Calculated properties

At the MACE-MPA-0 (machine-learned potential) level, BaSrO2 [P4/mmm] shows a cell volume (4 atoms) of 79.33 Å³ and a volume per atom of 19.83 Å³. At the DFT (r2SCAN) level, Al2Sn2S5 (aluminum tin sulfide) [Pna21] shows a cell volume of 871.6 Å³, a number of atoms in the cell of 36 and a volume per atom of 24.21 Å³.